Simulation summary

Crystal, Symmetry, Theory, Result
Cd3HgTe4, "Cm, No. 8", DFT-PBEsol, cell volume V (16 atoms) 551.7 Å³
VSe2, C2/m, r2SCAN+D3(BJ), volume of the conventional unit cell 349.0 Å³; number of formula units Z 6
NbVRu3Ge2, "R3m, No. 160", DFT-PBEsol, volume of the unit cell (hexagonal axes) 312.4 Å³; number of atoms in the cell 21; volume per atom 14.87 Å³
La3Tl4Sn2, "C2/m, No. 12", DFT-PBEsol, unit cell volume (Z = 2) 528.5 Å³
SrCa, "R-3m, No. 166", MACE-MPA-0 (machine-learned potential), conventional cell volume (hexagonal axes) 290.1 Å³; number of atoms in the cell 6
Pb2SeS3, "Fmm2, No. 42", PET-MAD-S 1.6 (machine-learned potential), unit-cell volume (24 atoms) 596.3 Å³; volume per atom 24.85 Å³
Hf2W2CN2, "Imm2, No. 44", hybrid DFT (HSE06), unit cell volume (14 atoms) 168.8 Å³; volume per atom 12.05 Å³
L12 TaCo3, Pm-3m, MS0, volume of the conventional unit cell 46.04 Å³; number of atoms in the cell 4
Cr3B4, "Immm, No. 71", rVV10, unit cell volume 112.4 Å³; number of formula units Z 2
NaCuSe, P4/nmm, DFT-PBEsol, volume of the unit cell 110.5 Å³; number of atoms in the cell 6; volume per atom 18.41 Å³
cubic Laves phase YPt2, -, DFT-PBEsol, unit-cell volume (Z = 8) 438.2 Å³; volume per atom 18.26 Å³
tetragonal diruthenium trisilicide, "P-4c2, No. 116", DFT (r2SCAN), cell volume 274.8 Å³; number of atoms in the cell 20